First-principles data

Calculations on Au2 Ge1 Se2 Te2 Zn1 in P1, #1 with DFT-r2SCAN yield an E_f of -0.22 eV/atom.
Calculations on TlNdTe4 in P4/nbm with r2SCAN+rVV10 yield an E_f of -0.86 eV/atom.
Calculations on Cu4 Zr5 in I4/mmm, #139 with DFT-r2SCAN yield an E_f of -0.11 eV/atom.
Calculations on Hf3 S2 Se1 Te3 in R3, #146 with mBEEF (remark: doubtful: it includes the strain energy of another functional's geometry) yield an E_f of -1.23 eV/atom.
With MACE-MPA-0 (machine-learned potential), we obtain for O6 Pb2 Sn1 Ti1 in Fm-3m, #225 an E_f of -1.98 eV/atom.
With DFT-HSE06, we obtain for Be3 Se1 Te3 Zn1 in R3m, #160 (remark: doubtful: it includes the strain energy of another functional's geometry) an E_f of -0.56 eV/atom.
With DFT-r2SCAN, we obtain for Al16 Co9 Ga1 In1 Ru9 in Pmmm, #47 an E_f of -0.57 eV/atom.
With DFT-PBEsol, we obtain for Ge1 Si5 in Imm2, #44 an E_f of 0.01 eV/atom.
Calculations on Ga1 Si1 Ta4 in I422, #97 with DFT-r2SCAN yield an E_f of -0.45 eV/atom.
With DFT-PBEsol, we obtain for Cu4 Ga4 Y3 in Immm, #71 an E_f of -0.47 eV/atom.
Calculations on Ir1 La3 Sn1 in Pnma, #62 with DFT-r2SCAN yield an E_f of -0.79 eV/atom.
With r2SCAN+U+rVV10, we obtain for Mn1 O15 P5 in P21/m, #11 an E_f of -2.06 eV/atom.